Calculated properties

* hexagonal copper tantalum oxide (Cu₃Ta₇O₁₉) (No. 176): DFT-r2SCAN distance to the next valence band 0.00 eV
* alpha-O₇P₂Sr₂: DFT-r2SCAN strongest infrared line 1095 cm-1, strongest infrared line's intensity 1113 km/mol, total infrared intensity 6513 km/mol, highest polar longitudinal frequency 1207 cm-1
* MgTeO4 (P21/c): HSE06+D3 energy of formation -1.7 eV/atom
* LaYAl2O6 (Imm2), -0.8% uniaxial strain along [100]: DFT-r2SCAN mean electron mass 0.77 m_e
* MgHg4Cd3 (I4/mmm): DFT-r2SCAN density 10.73 g/cm³, energy above competing phases 30 meV/atom, states at Fermi level 0.37 per eV per atom
* Ni₂Si (101) grown on As₂S₃ (010): r2SCAN+rVV10 (remark: this method failed a lab check: work of separation) work of separation 1.26 J/m²
* monoclinic C₁₂H₁₂CaN₂O₈ (No. 14): r2SCAN+rVV10 shifted to the HSE06 gap onset of direct absorption at 1 per μm 3.93 eV, calculated onset above band gap 0.04 eV, onset of direct absorption at 10 per μm 3.95 eV, direct absorption at 589 nm 0.00 per μm, efficiency of an ideal solar cell 0.5 μm thick by direct absorption 0.1 %
* orthorhombic titanium gallium germanide (Ti₂GaGe₃) (No. 38): DFT-r2SCAN product of λ and the phonons' mean square energy 131 meV², logarithmic mean energy of the phonons that couple in r2SCAN, with any correction for spin-orbit coupling 20.8 meV
* triclinic AlB₂Li₃O₆ (No. 2): DFT-r2SCAN highest phonon frequency 1490 cm-1, highest longitudinal phonon frequency at gamma 1490 cm-1, mean phonon frequency 552 cm-1, Debye temperature of the mean phonon frequency 1059 K, widest phonon gap 111 cm-1, zero point energy 102.7 meV/atom
* tetragonal BaO₂PPa (No. 99): DFT-r2SCAN calculated band gap 1.2 eV
* trigonal RhAuSn₂ intermetallic (No. 164): DFT-r2SCAN density 10.80 g/cm³, energy above competing phases -21 meV/atom, cohesive energy 4.18 eV/atom, states at Fermi level 0.40 per eV per atom
* tetragonal ordered Cd₀.₂₅Hg₀.₂₅Zn₀.₅Se (No. 111), sheared by +4.5% between the [110] and [001] axes: DFT-HSE06 calculated band gap 1.2 eV
* PdCu₃ (110) grown on c-BN (110): r2SCAN+rVV10 (remark: this method failed a lab check: work of separation) work of separation 1.87 J/m²
* triclinic C₁₆H₁₆N₂OS (No. 2): r2SCAN+rVV10 electrons per atom (filled shells, N 2p) 3.7, band centre from the valence band top (filled shells, N 2p) -6.18 eV, electrons per atom (filled shells, S 3p) 4.4, band centre from the valence band top (filled shells, S 3p) -1.23 eV
* monoclinic barium gold gallium oxide (BaAuGaO₄) (No. 13): DFT-r2SCAN volume 17 Å³/atom
* tetragonal Zr₂Sn intermetallic (No. 129): WC density of states within about 0.2 eV of the Fermi level 0.791 states/eV per atom
* orthorhombic V₂CrPd₆ intermetallic (No. 69): r2SCAN + spin-orbit coupling orbital moments (spins along b, V) -0.014 μB
* monoclinic S₂SeSnZn₂ (No. 12): DFT-PBEsol lowest optical phonon at the zone centre (negative if imaginary) -98.75 cm⁻¹
* rhombohedral potassium plutonium niobium oxide (K₂PuNb₃O₁₂) (No. 166): DFT-r2SCAN volume 16 Å³/atom
* Cu2MgSnTe4 (I-42m): DFT-r2SCAN shear modulus 20 GPa, Young's modulus 52 GPa
* tetragonal Hf₅Co intermetallic (No. 123): PET-OMat-S (machine-learned potential) lowest optical phonon at the zone centre (negative if imaginary) 47.22 cm⁻¹
* famatinite Ga₀.₇₅Al₀.₂₅As: DFT-r2SCAN shear modulus 47 GPa, Young's modulus 116 GPa
* BaSm2ZnO5 (Pnma): r2SCAN0 (remark: 4f levels left out) calculated least direct gap 5.65 eV
* Y2MgZn3Ga4 (P-4m2): DFT-r2SCAN wavelength (dip in reflectance) 480 nm, reflectance (dip in reflectance) 55 %